Calculations on valence-band holes in 2H delafossite silver indium oxide with HSE06+SOC yield an absolute Seebeck coefficient S(T = 600 K) at doping level N = 1e+18 cm⁻³ of 825 μV K⁻¹, an absolute Seebeck coefficient S(T = 600 K) at doping level N = 1e+19 cm⁻³ of 627 μV K⁻¹, an absolute Seebeck coefficient S(T = 600 K) at doping level N = 1e+20 cm⁻³ of 428 μV K⁻¹ and an absolute Seebeck coefficient S(T = 600 K) at doping level N = 1e+21 cm⁻³ of 226 μV K⁻¹.

With r2SCAN, we obtain for Zr3Te (P4/mmm) a mean ε2 over 800–2500 nm (interband only, no Drude term) of 32.

Calculations on RbMgAgTe2 (rubidium magnesium silver telluride) (I-4m2) (-0.5% strain applied along the [001] axis) with PET-OMat-S (machine-learned potential) yield a mean atomic volume of 33 Å³ per atom.

Calculations on Sr2OTe (P4/nmm) with MACE-MPA-0 (machine-learned potential) yield an enthalpy of formation of -2.3 eV/atom.

Calculations on NbTaSiC3 (P3m1) with PET-OMat-S (machine-learned potential) yield a c44 of 30.07 GPa, a ν_VRH of 0.357, a polycrystalline longitudinal sound velocity of 6.095 km s⁻¹, an aggregate shear-wave velocity VS of 2.872 km s⁻¹ and an elastic-constant Debye temperature TD of 408.4 K.

With MACE-MPA-0 (machine-learned potential), we obtain for an In_Al^{0} center in Al2In2NP3 (Pmm2) (32-atom cell, chemical potentials of the pure elements) a formation enthalpy of 1.3 eV.

With r2SCAN+rVV10, we obtain for MoW3SSe7 (Pm) a lattice parameter along the a axis of 5.689 angstrom, a lattice constant b of 3.285 angstrom and a length of lattice vector c of 13.07 angstrom.

Calculations on K2Zr6O13 (C2/m) with r2SCAN yield a hull distance of 35 meV per atom, an atomisation energy per atom of 6.90 eV/atom and a density of 4.22 g/cm3.

With r2SCAN+rVV10, we obtain for K3Sc3USe8 (potassium scandium uranium selenide) (R-3m) a computed minimum direct band gap of 0.64 eV.

Calculations on Ag4SiO4 (P42/n) with HSE06 yield a computed Eg of 2.0 eV.

With r2SCAN, we obtain for intermetallic Au3ZnGa (P21/m) an unscreened plasma energy of the conduction electrons of 6.69 eV, a lowest principal unscreened plasma frequency of 5.68 eV, a lowest-energy plasmon of 11.78 eV, a −Re(ε)/Im(ε) at a wavelength of 633 nm of 1.1, a solar absorptivity of the opaque material of 22 % and a T_vis of a 10 nm film of 20 %.

With r2SCAN, we obtain for Zr3NiSi2 (zirconium nickel silicide) (Pnma) a principal EFG component Vzz at the Ni site of 2.89 ×10²¹ V/m², an EFG asymmetry (Ni) of 0.07, an absolute value of eQV_zz/h at the nickel nucleus of 11.3 MHz and a highest NQR transition frequency for Ni of 5.66 MHz.

With r2SCAN, we obtain for InZr5S8 (C2/m) an absorption cross section per particle volume (C_abs/V) for a small sphere immersed in water, 400 to 700 nm of 13 μm²/μm³ and an absorption cross section per particle volume (C_abs/V) for a small sphere immersed in water, 700 to 1350 nm of 14 μm²/μm³.

With r2SCAN, we obtain for LaV3O9 (lanthanum vanadium oxide) (C2221) a powder d_eff of 1.90 pm/V, a largest second-harmonic generation d coefficient for all-parallel polarisations of 2.60 pm/V and a Miller's ratio of 0.100 pm/V.

Calculations on the Cu/InGaAs2 (001) contact with r2SCAN yield an areal energy density of the interface of 1.02 J m-2.

Calculations on intermetallic SrAu2 (Imma) with r2SCAN yield an interband imaginary permittivity ε″ at 3 eV of 7.6 and an interband imaginary permittivity ε″ at 5 eV of 5.1.

Calculations on FeGe2O4 (P4122) with r2SCAN+U yield a hull distance of 238 meV per atom and a density of 5.28 g/cm3.

Calculations on lead(II) metasilicate (P2/c) with r2SCAN yield a me*[010] of 0.53 mₑ, an effective electron mass at 19° to the ab-plane normal of 1.6 mₑ and an electron effective mass at 19° from the a axis of 4.6 mₑ.

Calculations on Co4Pt5 (I4/mmm) with r2SCAN yield a lowest optical-branch frequency at the BZ center (negative for an imaginary mode) of 57.50 cm^-1.

With r2SCAN+rVV10, we obtain for In(101) on TiSi(110) (FeB structure) a work of separation of 1.53 J m-2, an interfacial work of adhesion (bounded above by 2γ of the metal) of 1.03 J m-2, a θc of 0 ° and a separation between the metal and substrate slabs of 1.84 angstrom.

Calculations on Ag2Ga2Te3Se (C2) with r2SCAN+rVV10 yield an Ag-projected ⟨ωph⟩ of 79 cm^-1, a Ga-projected ⟨ωph⟩ of 164 cm^-1, a Te-projected ⟨ωph⟩ of 114 cm^-1 and a Se-projected ⟨ωph⟩ of 150 cm^-1.

With r2SCAN+rVV10 with HSE06 band edges, we obtain for a F_Se center in BaYAgSe3 (barium yttrium silver selenide) (Cmcm) (8f position, fractional coordinates 0, 0.36, 0.05, synthesis conditions most favouring the defect) an energy of formation for net charge +1 with the electron chemical potential at the VBM of 0.92 eV and an energy of formation for net charge -1 with the electron chemical potential at the VBM of 4.60 eV.

Calculations on intermetallic Co2PtNi (Amm2) (biaxially strained by -1.5% in the (100) plane) with PBEsol yield a mean atomic volume of 11 Å³ per atom.

Calculations on a H_i center in CdAg2SiSe3S (Cm) with r2SCAN+rVV10 with HSE06 band edges yield a (+/-) CTL above the VBM of 1.04 eV and a (+/-) CTL below the CBM of 0.48 eV.

Calculations on Sn2HgMgAs3P (P1) (biaxially strained by +0.75% in the (001) plane) with PBEsol yield a mean atomic volume of 27 Å³ per atom.

Calculations on an As_N-Si_Ga pair in gallium mononitride with HSE06 yield an Eb (Fermi energy at the valence band edge, > 0 is attractive) of -0.46 eV, an Eb (Fermi energy at mid-gap, > 0 is attractive) of -0.06 eV, an Eb (Fermi energy at the conduction band edge, > 0 is attractive) of -0.06 eV and an Eb (neutral defects, > 0 is attractive) of -0.06 eV.

With r2SCAN, we obtain for BaZn2F7 (Cmmm) a computed Eg of 0.0 eV.

Calculations on Ti2FeRu (Fm-3m) with r2SCAN yield a L* of 82, an a* coordinate in CIELAB color space of 0.00, a CIELAB b* of -2 and a chroma (C*ab) of 2.

With PBEsol, we obtain for ZnCuY2Sb2O2 (P-4m2) a bulk modulus B of 79 GPa.

Calculations on MnIn2AlO6 (R3) with PBEsol yield a computed Eg of 0.0 eV.

Calculations on intermetallic BaScZn4 (Pmmm) with HSE06 yield a computed Eg of 0.0 eV.

Calculations on monocalcium dialuminate (Pmn21) with r2SCAN yield a CBM effective mass of 0.47 mₑ.